DFT results

CsCaBiCl6 (P312) was studied in r2SCAN shifted to the HSE06 gap + SOC, where its onset of direct absorption at 1 per μm equals 3.91 eV, its computed onset above band gap equals 0.02 eV, its onset of direct absorption at 10 per μm equals 3.95 eV, its direct absorption at 589 nm equals 0.00 per μm and its efficiency of an ideal solar cell 0.5 μm thick by direct absorption equals 0.1 %.
A random mixed crystal of (GdₓLa₁₋ₓ)₂CuO₄ (x = 0.125) (No. 139) was studied in r2SCAN, where its volume equals 14.2 Å³/atom.
R-3m SmSI(0001) on R-3m NaScO2(10-14) was studied in r2SCAN+rVV10 with HSE06 band edges (remark: 4f levels left out), where its valence offset (film less substrate) equals -0.581 eV and its conduction offset (film less substrate) equals -3.19 eV.
The Zr_Nd defect in α-NdB₃O₆ was studied in r2SCAN with HSE06 band edges (remark: 4f levels left out), where its transition level above valence band (+1/0) equals 4.71 eV, its transition level below conduction band (+1/0) equals 2.67 eV, its transition level above valence band (0/-1) equals 5.75 eV, its transition level below conduction band (0/-1) equals 1.63 eV, its transition level above valence band (-1/-2) equals 5.89 eV and its transition level below conduction band (-1/-2) equals 1.49 eV.
langasite-type Sr₃Ga₃NbSi₂O₁₄ was studied in r2SCAN, where its largest Pockels coefficient equals 0.39 pm/V, its largest n3r equals 2.29 pm/V and its largest n3r over the permittivity along the field equals 0.19 pm/V.
Ba₃O(O₂)₂ (No. 107) was studied in r2SCAN, where its volume equals 18.3 Å³/atom.
Within HSE06, Cd₂BeS₂Te (No. 119) is found to have a density of 4.909 g/cm³, a mean distance to the nearest neighbour of 2.430 Å, a lattice constant a of 4.021 Å, a lattice constant c of 17.81 Å and a mean distance from the Be site to its 4 nearest neighbours of 2.244 Å.
Within r2SCAN, Nb3Ga2C (P4132) is found to have a reflectance (450 nm) of 48 %, a reflectance (550 nm) of 55 %, a reflectance (633 nm) of 58 % and a reflectance (650 nm) of 59 %.